Within HSE06, Ga on Hf's site next to Ta on Hf's site in HfZrO4 (Pc) (an ordered alloy) (remark: some electrons of Ga_Hf–Ta_Hf(-5) may be the host's own; Ga_Hf–Ta_Hf(-5) may not be converged; the host may rearrange around Ga_Hf–Ta_Hf(-5); shallow levels aren't counted) is found to have a lowest stable charge state of -5 e.
The Ga-N pair (Ga_Al–N_O) in sapphire (alumina) was studied in HSE06 (remark: shallow levels aren't counted), where its lowest stable charge state equals -1 e.
The vacancy-F pair (V_Ca–F_i) in calcium fluoride (CaF2) (Fm-3m, No. 225) was studied in HSE06 (remark: v_Ca–F_i(-3) may not be converged; shallow levels aren't counted), where its lowest stable charge state equals -3 e.
Within HSE06, the Al-F pair (Al_Zn–F_i) in IGZO (InGaZnO4) (P2/m, No. 10) (an ordered alloy) (remark: shallow levels aren't counted) is found to have a lowest stable charge state of 0 e.
The Mg-Sc pair (Mg_Hf–Sc_Hf) in monoclinic hafnium oxide was studied in HSE06 (remark: shallow levels aren't counted), where its lowest stable charge state equals -3 e.
Within HSE06, N on P's site next to Te on P's site in zinc-blende GaP (F-43m) (remark: the host may rearrange around N_P–Te_P(-1); shallow levels aren't counted) is found to have a lowest stable charge state of -1 e.
Within HSE06, the B-P pair (B_Si–P_Si) in disilicon dinitride oxide (Si2N2O) (Cmc21, No. 36) (remark: some electrons of B_Si–P_Si(-4) may be the host's own; B_Si–P_Si(-4) may not be converged; the host may rearrange around B_Si–P_Si(-4); shallow levels aren't counted) is found to have a lowest stable charge state of -4 e.
Al on Ge's site next to Y on Ge's site in alpha-quartz GeO2 (P3121) was studied in HSE06 (remark: Al_Ge–Y_Ge can rearrange into a lower defect; shallow levels aren't counted), where its lowest stable charge state equals -2 e.
Within HSE06, a F dopant on an O site (F_O) in α-beryllium oxide (remark: some electrons of F_O(-3) may be the host's own; shallow levels aren't counted) is found to have a lowest stable charge state of -3 e.